First-principles data

[DFT (PBEsol)] Si₂₄Ta₁₁W (C2, monoclinic): G = 151 GPa, E-modulus = 363 GPa
[r2SCAN+rVV10] TlYCl4 (C2/c): Bader partial charge averaged over Tl sites = 0.78 e, Bader partial charge averaged over Y sites = 2.18 e, Bader partial charge averaged over Cl sites = -0.74 e
[DFT (r2SCAN)] Ta₆W (I4/mmm, tetragonal), keeping the WMo₆ lattice (remark: doubtful): density of states N(E) averaged over approximately EF ± 0.2 eV = 0.974 states/eV per atom
[DFT (r2SCAN)] ordered YGe₀.₅Si₀.₅ (Amm2, orthorhombic): L* = 70, CIELAB red-green coordinate a* = 2, color parameter b* = -5, CIELAB chroma C* = 6